DFT results

Task: estimate the PBEsol result for Sn3Ge3Si2 in R3m.
Answer: formation energy from the elements 0.14 eV per atom

Q: What does r2SCAN + spin-orbit coupling give for negative charge carriers (e⁻) in Cs₂UO₄ in I4/mmm, #139 (remark: The undoped crystal's own electrons and holes change the coefficient by 10 μV/K or more up to 10¹⁸ per cm³ at 900 K, and the second set's often at heavier doping and lower temperature too. Those values hang on the gap, and on giving electrons and holes the same relaxation time. r2SCAN usually makes a gap too narrow. HSE06 gives these bands a gap of 3.00 eV; The electrons are so heavy that they may hop rather than move in bands, which the calculation assumes)?
A: The Seebeck coefficient (1e+18 cm⁻³ doping, 600 K) is -822 μV/K, the Seebeck coefficient (1e+19 cm⁻³ doping, 600 K) is -624 μV/K, the Seebeck coefficient (1e+20 cm⁻³ doping, 600 K) is -426 μV/K and the Seebeck coefficient (1e+21 cm⁻³ doping, 600 K) is -234 μV/K.

Q: What does PET-OMat-S (machine-learned potential) give for TiMoAs₂ in Pmc2₁, #26?
A: The cell volume per atom is 16.8 A^3/atom.

Q: What does r2SCAN give for Pb₂(BO₃)Br in P321, #150 (calculated at 300 K)?
A: The lattice contribution to the thermal conductivity is 0.90 W m⁻¹ K⁻¹, the lattice contribution to thermal conductivity in the isotopically pure limit is 0.92 W m⁻¹ K⁻¹, the phonon thermal conductivity for a grain size of 100 nm is 0.81 W m⁻¹ K⁻¹, the phononic thermal diffusivity is 0.59 mm²/s and the isochoric volumetric heat capacity is 1.52 MJ/(m³ K).

Task: estimate the r2SCAN result for CaPbCdO2Cl2 in Cm.
Answer: m* of holes at 5° from the normal to (001) 1.1 mₑ, b-axis hole mass m_h,b 2.3 mₑ and valence-band hole effective mass at an angle of 5° to a 5.6 mₑ

Task: estimate the r2SCAN result for CoZnSb2 in P-3m1.
Answer: mean E_vac for a set of vacancies 0.96 eV

Task: estimate the r2SCAN + spin-orbit coupling result for negative charge carriers (e⁻) in SrCa₂PN in P4/mmm, #123 (remark: The undoped crystal's own electrons and holes change the coefficient by 10 μV/K or more up to 10¹⁸ per cm³ at 900 K, and the second set's often at heavier doping and lower temperature too. Those values hang on the gap, and on giving electrons and holes the same relaxation time. r2SCAN usually makes a gap too narrow. HSE06 gives these bands a gap of 1.17 eV).
Answer: Seebeck coefficient (1e+18 cm⁻³ doping, 600 K) -468 μV/K, Seebeck coefficient (1e+19 cm⁻³ doping, 600 K) -276 μV/K and Seebeck coefficient (1e+20 cm⁻³ doping, 600 K) -119 μV/K

Q: What does r2SCAN with HSE06 band edges give for a Zr_Sc center in ScAlCO in P6₃mc, #186 (at the allowed chemical potentials that minimize its formation energy) (remark: further charges may be stable)?
A: The ΔE_f(q = +1) with the Fermi energy at the VBM is -0.67 eV and the ΔE_f(q = 0) with the Fermi energy at the VBM is 1.14 eV.

Task: estimate the r2SCAN result for YCu2F8 in I422.
Answer: 450 nm reflectance 7 %, 550 nm reflectance 8 %, 633 nm reflectance 6 % and 650 nm reflectance 6 %

Q: What does r2SCAN + spin-orbit coupling give for KIBr₆ in P1, #1?
A: The electronic band gap at the r2SCAN+SOC level is 1.55 eV.

Q: What does r2SCAN+rVV10 give for Ba₄Sb₂O in P2₁/m, #11?
A: The electron occupation of the 2p subshell per oxygen atom is 5.2 and the centroid of the occupied O 2p PDOS (E_VBM = 0) is -3.03 eV.

Q: What does r2SCAN+rVV10 give for Ba2Sr2As2O in I4/mmm?
A: The average self-force constant of Ba is 53 N/m, the average self-force constant of Sr is 97 N/m, the average self-force constant of As is 60 N/m and the average self-force constant of O is 97 N/m.